{"compound": "Ca1 Cu2 La1", "space_group": "P63/mmc", "method": "DFT-r2SCAN", "electron occupation of the 5d subshell per lanthanum atom": 2.8, "EF-referenced center of mass of the occupied La 5d partial DOS [eV]": -1.60, "electron occupation of the 4f subshell per lanthanum atom": 0.1, "EF-referenced center of mass of the occupied La 4f partial DOS [eV]": -1.57, "electron occupation of the 3d subshell per copper atom": 9.8, "EF-referenced center of mass of the occupied Cu 3d partial DOS [eV]": -2.91}
{"compound": "Cs1 H4 K1 Zn1", "space_group": "Cmcm", "method": "DFT-r2SCAN", "electron occupation of the 5p subshell per cesium atom": 6.0, "Cs 5p-band center vs. VBM (occupied states) [eV]": -7.60, "electron occupation of the 3p subshell per potassium atom": 6.0, "K 3p-band center vs. VBM (occupied states) [eV]": -13.27, "electron occupation of the 3d subshell per zinc atom": 10, "Zn 3d-band center vs. VBM (occupied states) [eV]": -4.92}
{"compound": "Ba6 Bi1 I3 Sb2", "space_group": "C2/m", "method": "r2SCAN+rVV10", "electron occupation of the 5p subshell per barium atom": 6.0, "Ba 5p-band center vs. VBM (occupied states) [eV]": -13.41, "electron occupation of the 6s subshell per bismuth atom": 1.8, "Bi 6s-band center vs. VBM (occupied states) [eV]": -8.98, "electron occupation of the 6p subshell per bismuth atom": 5.0, "Bi 6p-band center vs. VBM (occupied states) [eV]": -0.44}
{"compound": "C16H15NO2", "space_group": "P1", "method": "r2SCAN+rVV10", "electron occupation of the 2p subshell per nitrogen atom": 3.8, "N 2p-band center vs. VBM (occupied states) [eV]": -5.39}
{"compound": "La3Rh2Ir7", "space_group": "R-3m", "method": "DFT-r2SCAN", "electron occupation of the 5d subshell per lanthanum atom": 2.2, "EF-referenced center of mass of the occupied La 5d partial DOS [eV]": -2.95, "electron occupation of the 4f subshell per lanthanum atom": 0.2, "EF-referenced center of mass of the occupied La 4f partial DOS [eV]": -1.90, "electron occupation of the 4d subshell per rhodium atom": 8.2, "EF-referenced center of mass of the occupied Rh 4d partial DOS [eV]": -2.62}
{"compound": "Au2 In1 Sn1", "space_group": "Pmmn", "method": "DFT-r2SCAN", "electron occupation of the 5s subshell per tin atom": 1.7, "EF-referenced center of mass of the occupied Sn 5s partial DOS [eV]": -7.11, "electron occupation of the 5p subshell per tin atom": 2.6, "EF-referenced center of mass of the occupied Sn 5p partial DOS [eV]": -3.36}
{"compound": "C15H15F2N3O4S", "space_group": "P-1", "method": "r2SCAN+rVV10", "electron occupation of the 2p subshell per nitrogen atom": 3.1, "N 2p-band center vs. VBM (occupied states) [eV]": -6.47, "electron occupation of the 3p subshell per sulfur atom": 2.7, "S 3p-band center vs. VBM (occupied states) [eV]": -4.66, "electron occupation of the 2p subshell per fluorine atom": 5.3, "F 2p-band center vs. VBM (occupied states) [eV]": -6.09}
{"compound": "In1 Na4 Se8 Y3", "space_group": "R-3m", "method": "r2SCAN+rVV10", "electron occupation of the 4d subshell per yttrium atom": 1.7, "electron occupation of the 5s subshell per indium atom": 1.0, "In 5s-band center vs. VBM (occupied states) [eV]": -5.44, "electron occupation of the 5p subshell per indium atom": 1.6, "electron occupation of the 4p subshell per selenium atom": 4.9, "Se 4p-band center vs. VBM (occupied states) [eV]": -1.64}